DFT results

When ZnIn3AsSe4 (space group P1) is calculated with r²SCAN, the lowest optical phonon at the zone centre (negative if imaginary) is 61.81 cm⁻¹.

When Cu3TaS2Te2 (space group Cmm2) (+1.5% uniaxial strain along [010]) is calculated with PBEsol, the lowest optical phonon at the zone centre (negative if imaginary) is 67.98 cm⁻¹, the mean electronic relative permittivity is 8.258 and the long-wavelength refractive index (mean over directions) is 2.874.

When TeSe2 (space group C2) (-1.6% uniaxial strain along [010]) is calculated with r2SCAN+D3(BJ), the lowest optical phonon at the zone centre (negative if imaginary) is 104.5 cm⁻¹.

We ran r²SCAN on Nb5Ni (space group Cmmm) ((001) in-plane biaxial strain of -1%) and found that its lowest optical phonon at the zone centre (negative if imaginary) is 92.25 cm⁻¹.

We ran PET-OMAD-S (machine-learned potential) on Cd2GeSiAs4 (space group I-4) (at 6 GPa) and found that its lowest optical phonon at the zone centre (negative if imaginary) is 20.31 cm⁻¹.

We ran PBEsol on A15 Ti3Ir (space group Pm-3n) (+2.4% biaxial strain in the (001) plane) and found that its lowest optical phonon at the zone centre (negative if imaginary) is 106.2 cm⁻¹.

We ran PBEsol on Fe2BiSbO8 (space group Immm) (+2.4% strain along the [100] axis, no transverse cell relaxation) and found that its lowest optical phonon at the zone centre (negative if imaginary) is 37.19 cm⁻¹.

When MgBeZn2Te4 (space group R3m) (-2.4% biaxial strain in the (10-10) plane) is calculated with PBEsol, the lowest optical phonon at the zone centre (negative if imaginary) is 27.85 cm⁻¹.

We ran r²SCAN on CuAgB2S2Se2 (space group C2) (-1.6% biaxial strain in the (010) plane) and found that its lowest optical phonon at the zone centre (negative if imaginary) is 44.26 cm⁻¹, its mean electronic relative permittivity is 8.141 and its long-wavelength refractive index (mean over directions) is 2.853.

We ran MACE-MPA-0 (machine-learned potential) on RhSn2 (space group I4/mcm) (under biaxial strain of +3% in the (110) plane, other dimensions fixed) and found that its lowest optical phonon at the zone centre (negative if imaginary) is 71.85 cm⁻¹.

When Cd3HgTe4 (space group R3m) (under uniaxial strain of +1.5% in the [1-100] direction) is calculated with r²SCAN, the lowest optical phonon at the zone centre (negative if imaginary) is 19.46 cm⁻¹.

We ran PBEsol on MgVCl6 (space group R-3) and found that its lowest optical phonon at the zone centre (negative if imaginary) is 101.5 cm⁻¹.

When TiPtAl (space group P63/mmc) (-1.2% uniaxial strain along [11-20]) is calculated with PBEsol, the lowest optical phonon at the zone centre (negative if imaginary) is 80.21 cm⁻¹.

When Sr4CdHgAs4 (space group Cm) (+1% biaxial strain in the (001) plane) is calculated with HSE06, the lowest optical phonon at the zone centre (negative if imaginary) is 46.70 cm⁻¹.

When Zr6Ga2FeN3 (space group C2/m) is calculated with PBEsol, the lowest optical phonon at the zone centre (negative if imaginary) is 55.57 cm⁻¹.

We ran rVV10 on InSbSeTe2 (space group C2/m) (under uniaxial strain of +3% in the [010] direction) and found that its lowest optical phonon at the zone centre (negative if imaginary) is 37.72 cm⁻¹.

When ZrNbGe2Sb2 (space group P4mm) (under biaxial strain of -3% in the (001) plane, other dimensions fixed) is calculated with MACE-MPA-0 (machine-learned potential), the lowest optical phonon at the zone centre (negative if imaginary) is 111.0 cm⁻¹.

When Pb3SnS2Se2 (space group Cmmm) (external pressure of 6 GPa) is calculated with PET-MAD-S 1.6 (machine-learned potential), the lowest optical phonon at the zone centre (negative if imaginary) is -51.22 cm⁻¹.

We ran PBEsol on KBiNb2O6 (space group P4mm) and found that its lowest optical phonon at the zone centre (negative if imaginary) is 39.27 cm⁻¹.

When HfPb2SiO8 (space group I-4m2) is calculated with PBEsol, the lowest optical phonon at the zone centre (negative if imaginary) is 44.31 cm⁻¹.

We ran PBEsol on CsKPdO2 (space group C2/m) (lattice fixed to that of KRbPdO2) and found that its lowest optical phonon at the zone centre (negative if imaginary) is 63.62 cm⁻¹.

When CuAl5 (space group Pmmm) is calculated with EAM (force field), the lowest optical phonon at the zone centre (negative if imaginary) is 81.00 cm⁻¹.

We ran PET-OMat-S (machine-learned potential) on D019 Fe3Sn (+1% strain along the [1-100] axis, no transverse cell relaxation) and found that its lowest optical phonon at the zone centre (negative if imaginary) is 107.2 cm⁻¹.

When RbNbO3 (space group R3m) (lattice fixed to that of KNbO3) is calculated with PBEsol, the lowest optical phonon at the zone centre (negative if imaginary) is 166.0 cm⁻¹.

We ran PET-MAD-S 1.6 (machine-learned potential) on Li2AuAs (space group Cmcm) and found that its lowest optical phonon at the zone centre (negative if imaginary) is -46.09 cm⁻¹.

When PbSnSSe (space group P2/m) (under biaxial strain of +1.6% in the (010) plane, other dimensions fixed) is calculated with PBEsol, the lowest optical phonon at the zone centre (negative if imaginary) is -71.74 cm⁻¹.

We ran r²SCAN on Ba3SnS4 (space group Pmm2) (at 2 GPa) and found that its lowest optical phonon at the zone centre (negative if imaginary) is 43.84 cm⁻¹.

When tiemannite (HgSe) ((110) in-plane biaxial strain of -1%) is calculated with r²SCAN, the lowest optical phonon at the zone centre (negative if imaginary) is 117.0 cm⁻¹.

When Pd10CdGaAs2 (space group Pmmm) is calculated with PET-OMAD-S (machine-learned potential), the lowest optical phonon at the zone centre (negative if imaginary) is 74.79 cm⁻¹.

We ran PBEsol on CaNiO2 (space group Cmcm) and found that its lowest optical phonon at the zone centre (negative if imaginary) is 98.75 cm⁻¹.

When In2Te5 (space group C2/m) (under uniaxial strain of +1.5% in the [010] direction) is calculated with r2SCAN+D3(BJ), the lowest optical phonon at the zone centre (negative if imaginary) is 24.38 cm⁻¹.

We ran r²SCAN on L12 TiAl3 (+1% strain along the [110] axis, no transverse cell relaxation) and found that its lowest optical phonon at the zone centre (negative if imaginary) is 265.6 cm⁻¹.